We ran r²SCAN on a (11-20)-oriented SmTlSe<sub>2</sub> surface [R-3m] (film thickness 4.2 Å) and found that its surface electron affinity is 4.99 eV.
We ran r2SCAN+rVV10 on Ba<sub>3</sub>Zn<sub>2</sub>Sb<sub>4</sub> [C2/m] and found that its average Bader volume per Ba atom is 29.0 Å³, its average Bader volume per Zn atom is 18.9 Å³ and its average Bader volume per Sb atom is 43.2 Å³.
When Pt2NiGa [P4/mmm] is calculated with r²SCAN, the lowest zone-center optical phonon frequency (negative if imaginary) is 72.56 cm^-1.
We ran r²SCAN on ZnHfN<sub>2</sub> [P3m1] (at a temperature of 600 K) and found that its frequency below which phonons contribute 50% of κ<sub>L</sub> in 100 nm grains is 90 cm^-1 and its frequency below which phonons contribute 90% of κ<sub>L</sub> in 100 nm grains is 208 cm^-1.
When Sr4Ca4Co5Fe3O24 [P1] is calculated with r2SCAN+U, the saturation magnetic polarisation J<sub>s</sub> is 0.71 T and the spin polarization ratio at the Fermi level is 100 %.
We ran r²SCAN on MgNiRuIn [F-43m] and found that its first-neighbor distance r(Mg–Ni) is 2.69 Å, its first-neighbor distance r(Mg–Ru) is 2.69 Å and its first-neighbor distance r(Ni–In) is 2.69 Å.
When Pb<sub>3</sub>Ti<sub>2</sub>O<sub>7</sub> [Cmc2<sub>1</sub>] is calculated with r2SCAN+rVV10 (remark: with spin-orbit coupling), the energy relative to competing phases is 44 meV/atom.
We ran GGA-PBEsol on a sheet of ZrSnS2Se2 and found that its calculated E<sub>gap</sub> is 0.00 eV.